Computed values

* Zn$_2$Te$_3$O$_8$ [C2/c], substitutional N impurity at the O site (N$_\text{O}$), on the 8f position with (x, y, z) = (0.24, 0.52, 0.46): r2SCAN with HSE06 band edges (2+/3+) defect level below the bottom of the conduction band 3.93 eV
* Ra$_2$MnAs$_2$ [Ibam]: HSE06 theoretical bandgap energy 1.29 eV
* Na3In3RhO8 [R-3m]: r2SCAN conduction-band effective mass 4.60 m_e
* Ca$_4$RhPd$_3$ [P4/mmm]: r2SCAN real part ε$_1$ of the complex permittivity for 633 nm light -11, imaginary part of the relative permittivity at 633 nm 8.9